At the OFR2 level, intermetallic SrPdPb3 [I4mm] shows a conventional cell volume of 284.8 Å³, a number of atoms in the cell of 10 and a volume per atom of 28.48 Å³.

At the r2SCAN+rVV10 level, W5Mo2Te14 (tungsten molybdenum telluride) [Ama2] shows a volume of the unit cell of 2265 Å³ and a number of atoms in the cell of 84.